At the r2SCAN meta-GGA level, DyMg2Cu9 [No. 194] shows an average QTAIM charge of Dy of 1.60 e, an average QTAIM charge of Mg of 1.55 e and an average QTAIM charge of Cu of -0.52 e. According to HSE06 hybrid DFT, tetragonal KCrF3 has a computed E_g (direct) of 3.53 eV. At the r2SCAN+rVV10 with HSE06 band edges level, In vacancy in CdIn4As4S [R3m] (site 3a at 0 0 0.4, in the growth that favours it most) (remark: further charges may be stable) shows a defect formation energy at the valence band maximum (q = -2) of 2.92 eV and a defect formation energy at the valence band maximum (q = -3) of 3.59 eV. According to r2SCAN meta-GGA, GdZn3 [Cmcm] has a cell volume per atom of 18.3 Å3/atom. At the DFT (PBEsol) level, SbScO3 [No. 160] (remark: without LO-TO splitting) shows a highest optical phonon frequency at Γ of 657 1/cm. At the r2SCAN+rVV10 level, Y6ZnTe3Se2 [No. 12] shows a ρλ product along the least favorable axis of 43.8 ×10⁻¹⁶ Ω m². At the r2SCAN meta-GGA level, CaZrO2 [No. 194] shows a total magnetic moment per atom of 0.00 μB per atom. At the r2SCAN meta-GGA level, Y2IrAuC [No. 123] (remark: metallic, and in good metals electrons carry most of the heat) shows a bulk-to-shear modulus ratio of 2.10, a longitudinal speed of sound of 4.63 km s⁻¹, a transverse sound velocity of 2.50 km s⁻¹, a mean sound speed of 2.79 km s⁻¹, a θ_D of 310 K and a theoretical minimum κ_L of 0.75 W/(m K). At the PBEsol+DMFT level, L12 CrNi3 [No. 221] shows a largest persistent d-electron local moment in the paramagnet of 2.548 Bohr magnetons and a maximum equal-time d-shell moment of 3.090 Bohr magnetons. At the HSE06 hybrid DFT level, Ag2In2Mo9Se11 [No. 15] shows a total magnetic moment per atom of 0.00 μB per atom. At the mBEEF level, a 2D sheet of CoO8Cl2 [No. 148] (2 ML) shows an E_vac − E_VBM of 8.15 eV. At the PET-OMat-S (machine-learned potential) level, CaAgGa2Si [No. 44] (remark: without LO-TO splitting) shows a highest optical phonon frequency at Γ of 333 1/cm.